When cubic Mn1 O6 Pb2 Re1 [Fm-3m] is calculated with DFT (PBEsol) (remark: doubtful; another spin order may be lower), the total spin moment is 2.03 μB/formula unit.

When orthorhombic Na2 Pd1 Se2 [Cmc21] is calculated with r2SCAN meta-GGA, the magnetic moment per formula unit is 0.00 μB.

We ran r2SCAN meta-GGA on orthorhombic Ca1 O3 Sr2 [Fddd] and found that its net magnetic moment is 0.00 μB per formula unit.

When monoclinic Cs1 Te4 [P21/c] is calculated with r2SCAN+rVV10, the magnetic moment per formula unit is 0.00 μB.

We ran SCAN on tetragonal Ba6 La1 O7 [I4/mmm] and found that its magnetic moment per formula unit is 0.00 μB.

When Heusler MnPd2In is calculated with rMS-RPBEl, the total magnetic moment per formula unit is 4.44 μB.

We ran r2SCAN meta-GGA on tetragonal Co7 Cu1 [P4/mmm] (remark: another spin order may be lower) and found that its magnetic moment is 12.66 μB per formula unit.

When orthorhombic B8 Mo4 Pt1 Ti3 [Pmmm] is calculated with r2SCAN meta-GGA, the total magnetization is 0.00 μB per formula unit.

When Mn2OBr2 [I-4m2] is calculated with r2SCAN+U, the total spin moment per formula unit is 0.00 μB.

We ran r2SCAN+rVV10 on orthorhombic iron disilicide and found that its net moment per formula unit is 0.00 μB.

We ran HSE06 hybrid DFT on MnPt3O8 [P2/m] (remark: the magnetic order is undecided) and found that its total magnetic moment is 0.00 μB/formula unit.

When trigonal Er1 Fe3 N4 [P3121] is calculated with r2SCAN meta-GGA (remark: 4f moments left out; the magnetic order is undecided), the total spin moment is 1.67 μB/formula unit.